Computed values

Task: estimate the HSE06+SOC result for CB electrons in monoclinic O7 Sc2 Ti2 (C2/m).
Answer: Seebeck coefficient (1e+18 cm⁻³ doping, 900 K) -843 uV/K, Seebeck coefficient (1e+19 cm⁻³ doping, 900 K) -644 uV/K, Seebeck coefficient (1e+20 cm⁻³ doping, 900 K) -446 uV/K and Seebeck coefficient (1e+21 cm⁻³ doping, 900 K) -249 uV/K

Task: estimate the HSE06+SOC result for CB electrons in orthorhombic Cu1 S2 Sc1 Se1 Sr1 (Cmcm).
Answer: Seebeck coefficient (1e+18 cm⁻³ doping, 900 K) -621 uV/K, Seebeck coefficient (1e+19 cm⁻³ doping, 900 K) -424 uV/K, Seebeck coefficient (1e+20 cm⁻³ doping, 900 K) -233 uV/K and Seebeck coefficient (1e+21 cm⁻³ doping, 900 K) -88 uV/K

Q: What does r2SCAN+SOC give for CB electrons in orthorhombic Ba1 Cu1 La1 S2 Se1 (Cmcm)?
A: The Seebeck coefficient (1e+18 cm⁻³ doping, 900 K) is -600 uV/K, the Seebeck coefficient (1e+19 cm⁻³ doping, 900 K) is -402 uV/K, the Seebeck coefficient (1e+20 cm⁻³ doping, 900 K) is -211 uV/K and the Seebeck coefficient (1e+21 cm⁻³ doping, 900 K) is -64 uV/K.

Task: estimate the HSE06+SOC result for CB electrons in trigonal Ga1 Si1 Te3 (P-31m).
Answer: Seebeck coefficient (1e+18 cm⁻³ doping, 900 K) -120 uV/K, Seebeck coefficient (1e+19 cm⁻³ doping, 900 K) -271 uV/K, Seebeck coefficient (1e+20 cm⁻³ doping, 900 K) -232 uV/K and Seebeck coefficient (1e+21 cm⁻³ doping, 900 K) -80 uV/K

Q: What does HSE06+SOC give for electrons in YSF (P63/mmc)?
A: The Seebeck coefficient (1e+18 cm⁻³ doping, 900 K) is -706 uV/K, the Seebeck coefficient (1e+19 cm⁻³ doping, 900 K) is -508 uV/K, the Seebeck coefficient (1e+20 cm⁻³ doping, 900 K) is -312 uV/K and the Seebeck coefficient (1e+21 cm⁻³ doping, 900 K) is -137 uV/K.

Q: What does r2SCAN+SOC give for hole carriers in trigonal As1 Ge1 Te3 (P-31m) (remark: The undoped crystal's own electrons and holes change the coefficient by 10 μV/K or more up to 10¹⁹ per cm³ at 600 K and up to 10²⁰ at 900 K, and the second set's often at heavier doping and lower temperature too. Those values, of which some even have their sign reversed, hang on the gap, and on giving electrons and holes the same relaxation time. r2SCAN usually makes a gap too narrow. HSE06 gives these bands a gap of 0.53 eV)?
A: The Seebeck coefficient (1e+18 cm⁻³ doping, 900 K) is -73 uV/K, the Seebeck coefficient (1e+19 cm⁻³ doping, 900 K) is 98 uV/K, the Seebeck coefficient (1e+20 cm⁻³ doping, 900 K) is 254 uV/K and the Seebeck coefficient (1e+21 cm⁻³ doping, 900 K) is 92 uV/K.

Task: estimate the r2SCAN+SOC result for CB electrons in lithiotantite (LiTa₃O₈).
Answer: Seebeck coefficient (1e+18 cm⁻³ doping, 900 K) -790 uV/K, Seebeck coefficient (1e+19 cm⁻³ doping, 900 K) -591 uV/K, Seebeck coefficient (1e+20 cm⁻³ doping, 900 K) -393 uV/K and Seebeck coefficient (1e+21 cm⁻³ doping, 900 K) -197 uV/K

Q: What does HSE06+SOC give for hole carriers in monoclinic Ag1 O2 Pd1 (P2/m)?
A: The Seebeck coefficient (1e+18 cm⁻³ doping, 900 K) is 664 uV/K, the Seebeck coefficient (1e+19 cm⁻³ doping, 900 K) is 566 uV/K, the Seebeck coefficient (1e+20 cm⁻³ doping, 900 K) is 370 uV/K and the Seebeck coefficient (1e+21 cm⁻³ doping, 900 K) is 183 uV/K.

Task: estimate the r2SCAN+SOC result for hole carriers in tetragonal Cs₂PtCl₄ (cesium tetrachloroplatinate(II)) (P4/mmm) (remark: The holes are so heavy that they may hop rather than move in bands, which the calculation assumes).
Answer: Seebeck coefficient (1e+18 cm⁻³ doping, 900 K) 803 uV/K, Seebeck coefficient (1e+19 cm⁻³ doping, 900 K) 605 uV/K, Seebeck coefficient (1e+20 cm⁻³ doping, 900 K) 406 uV/K and Seebeck coefficient (1e+21 cm⁻³ doping, 900 K) 210 uV/K

Task: estimate the r2SCAN+SOC result for CB electrons in monoclinic O2 Sb2 Sr2 Te3 (C2/m) (remark: The undoped crystal's own electrons and holes change the coefficient by 10 μV/K or more up to 10¹⁹ per cm³ at 600 K and up to 10²⁰ at 900 K, and the second set's often at heavier doping and lower temperature too. Those values hang on the gap, and on giving electrons and holes the same relaxation time. r2SCAN usually makes a gap too narrow. HSE06 gives these bands a gap of 0.53 eV).
Answer: Seebeck coefficient (1e+20 cm⁻³ doping, 900 K) -275 uV/K and Seebeck coefficient (1e+21 cm⁻³ doping, 900 K) -118 uV/K

Q: What does r2SCAN+SOC give for CB electrons in hexagonal Ag1 Pb1 Tb1 (P6₃mc) (remark: The undoped crystal's own electrons and holes change the coefficient by 10 μV/K or more up to 10²¹ per cm³ at 300 K, up to 10²¹ at 600 K and up to 10²¹ at 900 K, and the second set's often at heavier doping and lower temperature too. Those values hang on the overlap, and on giving electrons and holes the same relaxation time. r2SCAN can close a real gap. In the DFT code and without spin-orbit coupling, HSE06 gives these bands no gap)?
A: The Seebeck coefficient (1e+18 cm⁻³ doping, 900 K) is -33 uV/K, the Seebeck coefficient (1e+19 cm⁻³ doping, 900 K) is -33 uV/K, the Seebeck coefficient (1e+20 cm⁻³ doping, 900 K) is -35 uV/K and the Seebeck coefficient (1e+21 cm⁻³ doping, 900 K) is -43 uV/K.

Q: What does r2SCAN+SOC give for CB electrons in monoclinic As1 S2 (C2)?
A: The Seebeck coefficient (1e+18 cm⁻³ doping, 900 K) is -722 uV/K, the Seebeck coefficient (1e+19 cm⁻³ doping, 900 K) is -524 uV/K, the Seebeck coefficient (1e+20 cm⁻³ doping, 900 K) is -330 uV/K and the Seebeck coefficient (1e+21 cm⁻³ doping, 900 K) is -155 uV/K.

Task: estimate the HSE06+SOC result for CB electrons in hexagonal C1 Cd1 F1 K1 O3 (P-6c2).
Answer: Seebeck coefficient (1e+18 cm⁻³ doping, 900 K) -560 uV/K, Seebeck coefficient (1e+19 cm⁻³ doping, 900 K) -363 uV/K and Seebeck coefficient (1e+20 cm⁻³ doping, 900 K) -177 uV/K

Task: estimate the HSE06+SOC result for hole carriers in trigonal Sc1 Si1 Te3 (P-31m).
Answer: Seebeck coefficient (1e+18 cm⁻³ doping, 900 K) 528 uV/K, Seebeck coefficient (1e+19 cm⁻³ doping, 900 K) 411 uV/K, Seebeck coefficient (1e+20 cm⁻³ doping, 900 K) 224 uV/K and Seebeck coefficient (1e+21 cm⁻³ doping, 900 K) 78 uV/K

Task: estimate the r2SCAN+SOC result for hole carriers in orthorhombic Mg1 O6 Pd2 Pt1 (Cmmm) (remark: The undoped crystal's own electrons and holes change the coefficient by 10 μV/K or more up to 10²⁰ per cm³ at 300 K, up to 10²⁰ at 600 K and up to 10²¹ at 900 K, and the second set's often at heavier doping and lower temperature too. Those values hang on the gap, and on giving electrons and holes the same relaxation time. r2SCAN usually makes a gap too narrow. HSE06 gives these bands a gap of 0.32 eV).
Answer: Seebeck coefficient (1e+18 cm⁻³ doping, 900 K) 82 uV/K, Seebeck coefficient (1e+19 cm⁻³ doping, 900 K) 83 uV/K, Seebeck coefficient (1e+20 cm⁻³ doping, 900 K) 90 uV/K and Seebeck coefficient (1e+21 cm⁻³ doping, 900 K) 101 uV/K

Q: What does HSE06+SOC give for hole carriers in tetragonal LiScO₂ (lithium scandium oxide) (I4₁/amd)?
A: The Seebeck coefficient (1e+18 cm⁻³ doping, 900 K) is 861 uV/K, the Seebeck coefficient (1e+19 cm⁻³ doping, 900 K) is 663 uV/K, the Seebeck coefficient (1e+20 cm⁻³ doping, 900 K) is 465 uV/K and the Seebeck coefficient (1e+21 cm⁻³ doping, 900 K) is 270 uV/K.